Q: What does r2SCAN+rVV10 give for a SrMg(100) (Pm-3m)/CsF(100) (Fm-3m) junction, coincidence cell 2 (remark: this method failed a lab check: work of separation)?
A: The separation work is 0.556 J m⁻².

Q: What does r2SCAN+rVV10 give for F-43m AlAs(110) on Pmc21 AlInN2(100) [wurtzite (11-20)]?
A: The separation work is 1.59 J m⁻², the shortest interfacial contact distance is 1.85 Å and the interfacial dipole is 0.757 eV.

Q: What does r2SCAN+rVV10 give for a Ti(10-11) (P6_3/mmc)/MgGeP2(100) (I-42d) junction (remark: this method failed a lab check: work of separation)?
A: The separation work is 3.56 J m⁻².

Task: estimate the r2SCAN+rVV10 result for Fm-3m SrO(100) on Fm-3m CaO(100).
Answer: separation work 0.531 J m⁻², shortest interfacial contact distance 2.53 Å and interfacial dipole 0.0216 eV

Q: What does r2SCAN+rVV10 give for a NdSe(100) (Fm-3m)/HoAs(100) (Fm-3m) junction?
A: The separation work is 1.73 J m⁻², the shortest interfacial contact distance is 2.93 Å and the V_CPD is -1.21 eV.

Task: estimate the r2SCAN+rVV10 result for P4/nmm CuMnAs(100) on Pmn21 AgCu2PS4(010) (remark: this method failed a lab check: work of separation).
Answer: separation work 1.27 J m⁻²

Q: What does r2SCAN+rVV10 give for a Bi2O2Te(112) (I4/mmm)/La2Pd2O5(100) (P4_2/m) junction?
A: The separation work is 1.38 J m⁻², the shortest interfacial contact distance is 2.17 Å and the interfacial dipole is 0.682 eV.

Q: What does r2SCAN+rVV10 give for a SrTiO3(100) (Pm-3m)/SrCuAs(10-10) (P6_3/mmc) junction?
A: The separation work is 0.80 J m⁻², the shortest interfacial contact distance is 1.97 Å and the interfacial dipole is 0.22 eV.

Q: What does r2SCAN+rVV10 give for a ZnS(111)A (F-43m)/YOF(0001) (R-3m) junction?
A: The separation work is 0.689 J m⁻², the shortest interfacial contact distance is 2.16 Å and the interfacial dipole is 0.554 eV.

Q: What does r2SCAN+rVV10 give for a Ti(10-10) (P6_3/mmc)/BaZrO3(100) (Pm-3m) junction (remark: this method failed a lab check: work of separation)?
A: The separation work is 2.58 J m⁻².

Q: What does r2SCAN+rVV10 give for Au(111) on VSi2(0001) (C40 structure)?
A: The ideal work of separation (W_sep) is 2.54 J m⁻², the work of adhesion (capped at twice the metal surface energy) is 2.45 J m⁻², the contact angle θ is 0 deg and the interfacial spacing d is 2.20 Å.

Task: estimate the r2SCAN+rVV10 result for a ThCu2P2(0001) (P-3m1)/MoTe2(0001) (P6_3/mmc) junction.
Answer: separation work 0.492 J m⁻², shortest interfacial contact distance 3.01 Å and interfacial dipole 0.357 eV